Computed values

With r2SCAN+rVV10, we obtain for ZnSr2SbP [Cmc21] (at T = 600 K) a frequency below which heat is carried (50%) of 42 cm-1 and a frequency below which heat is carried (90%) of 108 cm-1.
With r2SCAN+rVV10, we obtain for Mn2Se3S [Pm] (at 600 K) a frequency below which heat is carried (50%) of 67 cm-1 and a frequency below which heat is carried (90%) of 115 cm-1.
Calculations on ErMoO4Cl [C2/m] (at 300 K) with r2SCAN meta-GGA yield a frequency below which heat is carried (50%) of 48 cm-1 and a frequency below which heat is carried (90%) of 218 cm-1.
With r2SCAN meta-GGA, we obtain for SrSbAsO6 [P312] (at T = 300 K) a frequency below which heat is carried (50%) of 79 cm-1 and a frequency below which heat is carried (90%) of 205 cm-1.
Calculations on MnZnY2O6 [P21/c] (at T = 600 K) with r2SCAN+U yield a frequency below which heat is carried (50%) of 69 cm-1 and a frequency below which heat is carried (90%) of 242 cm-1.
With r2SCAN meta-GGA, we obtain for RuSr3O6 [R-3] (at T = 300 K) a frequency below which heat is carried (50%) of 47 cm-1 and a frequency below which heat is carried (90%) of 118 cm-1.
With r2SCAN meta-GGA, we obtain for Al12W [Im-3] (at T = 600 K) a frequency below which heat is carried (50%) of 78 cm-1 and a frequency below which heat is carried (90%) of 246 cm-1.
With r2SCAN+rVV10, we obtain for SnCdCu2TeSe3 [Cm] (at T = 300 K) a frequency below which heat is carried (50%) of 27 cm-1 and a frequency below which heat is carried (90%) of 67 cm-1.
With r2SCAN meta-GGA, we obtain for CdSc2S4 [Fd-3m] (at 300 K) a frequency below which heat is carried (50%) of 42 cm-1 and a frequency below which heat is carried (90%) of 141 cm-1.
With r2SCAN meta-GGA, we obtain for yttrium borate [R-3c] (at T = 300 K) a frequency below which heat is carried (50%) of 82 cm-1 and a frequency below which heat is carried (90%) of 192 cm-1.
Calculations on rhodium(III) sulfate [R-3] (at T = 600 K) with r2SCAN meta-GGA yield a frequency below which heat is carried (50%) of 57 cm-1.
Calculations on zincblende zinc sulphide [F-43m] (at T = 300 K) with r2SCAN meta-GGA yield a frequency below which heat is carried (50%) of 55 cm-1 and a frequency below which heat is carried (90%) of 104 cm-1.
Calculations on ScY3O6 [Cmc21] (at T = 300 K) with r2SCAN meta-GGA yield a frequency below which heat is carried (50%) of 68 cm-1 and a frequency below which heat is carried (90%) of 182 cm-1.
With r2SCAN meta-GGA, we obtain for double perovskite RuEuSr2O6 (at T = 600 K) a frequency below which heat is carried (50%) of 56 cm-1 and a frequency below which heat is carried (90%) of 160 cm-1.
Calculations on BaCuP2O7 [P-1] (at 300 K) with r2SCAN meta-GGA yield a frequency below which heat is carried (50%) of 52 cm-1 and a frequency below which heat is carried (90%) of 215 cm-1.
With r2SCAN meta-GGA, we obtain for SrBa2TeO6 [R-3] (at T = 300 K) a frequency below which heat is carried (50%) of 132 cm-1 and a frequency below which heat is carried (90%) of 418 cm-1.
Calculations on manganese carbodiimide [R-3m] (at T = 300 K) with r2SCAN meta-GGA yield a frequency below which heat is carried (50%) of 93 cm-1 and a frequency below which heat is carried (90%) of 225 cm-1.
With r2SCAN meta-GGA, we obtain for TmNaS2 [R-3m] (at T = 300 K) a frequency below which heat is carried (50%) of 68 cm-1 and a frequency below which heat is carried (90%) of 137 cm-1.
Calculations on β-molybdenum(VI) oxide [P21/c] (at T = 300 K) with r2SCAN meta-GGA yield a frequency below which heat is carried (50%) of 103 cm-1 and a frequency below which heat is carried (90%) of 582 cm-1.
Calculations on La2Pd2O7 [Fd-3m] (at 300 K) with r2SCAN meta-GGA yield a frequency below which heat is carried (50%) of 62 cm-1 and a frequency below which heat is carried (90%) of 197 cm-1.
Calculations on barium digermanate [Cmce] (at T = 600 K) with r2SCAN meta-GGA yield a frequency below which heat is carried (50%) of 62 cm-1 and a frequency below which heat is carried (90%) of 312 cm-1.
With r2SCAN meta-GGA, we obtain for InGa3O6 [P-1] (at 600 K) a frequency below which heat is carried (50%) of 64 cm-1 and a frequency below which heat is carried (90%) of 196 cm-1.
With r2SCAN meta-GGA, we obtain for samarium oxyfluoride [Pnma] (at T = 300 K) a frequency below which heat is carried (50%) of 68 cm-1 and a frequency below which heat is carried (90%) of 289 cm-1.
With r2SCAN+rVV10, we obtain for AgBaN [C2/m] (at T = 300 K) a frequency below which heat is carried (50%) of 35 cm-1 and a frequency below which heat is carried (90%) of 102 cm-1.
With r2SCAN+rVV10, we obtain for RhSF [P3m1] (at T = 600 K) a frequency below which heat is carried (50%) of 95 cm-1 and a frequency below which heat is carried (90%) of 165 cm-1.
Calculations on Ta2Ba2O7 [Cmcm] (at T = 600 K) with r2SCAN meta-GGA yield a frequency below which heat is carried (50%) of 91 cm-1 and a frequency below which heat is carried (90%) of 371 cm-1.
Calculations on MnMg6S8 [Fm-3m] (at T = 300 K) with r2SCAN meta-GGA yield a frequency below which heat is carried (50%) of 83 cm-1 and a frequency below which heat is carried (90%) of 236 cm-1.
Calculations on chalcopyrite copper aluminum diselenide (at T = 600 K) with r2SCAN meta-GGA yield a frequency below which heat is carried (50%) of 30 cm-1 and a frequency below which heat is carried (90%) of 73 cm-1.
Calculations on hafnium disulfide [R-3m] (at T = 300 K) with r2SCAN+rVV10 yield a frequency below which heat is carried (50%) of 60 cm-1 and a frequency below which heat is carried (90%) of 124 cm-1.
Calculations on zinc arsenate [P21/c] (at T = 300 K) with r2SCAN meta-GGA yield a frequency below which heat is carried (50%) of 41 cm-1 and a frequency below which heat is carried (90%) of 206 cm-1.
Calculations on orthorhombic calcium zirconate [Pnma] (at T = 600 K) with r2SCAN meta-GGA yield a frequency below which heat is carried (50%) of 79 cm-1 and a frequency below which heat is carried (90%) of 302 cm-1.
With r2SCAN+U, we obtain for CrGaO3 [C2/c] (at T = 300 K) a frequency below which heat is carried (50%) of 75 cm-1 and a frequency below which heat is carried (90%) of 192 cm-1.